DFT results

Q: What does MACE-MPA-0 (machine-learned potential) give for Rb$_{2}$CdTiO$_{4}$ (I-4)?
A: The unit cell volume is 313.6 Å³ and the number of formula units Z is 2.

Q: What does r²SCAN give for Hf$_{3}$InB (Pm-3m)?
A: The unit cell volume (5 atoms) is 96.35 Å³.

Q: What does r²SCAN+rVV10 give for modified-fluorite RuO$_{2}$?
A: The volume of the conventional unit cell (Z = 4) is 112.9 Å³.

Q: What does r²SCAN give for HfVSi (Pnma)?
A: The cell volume is 189.8 Å³ and the number of atoms in the cell is 12.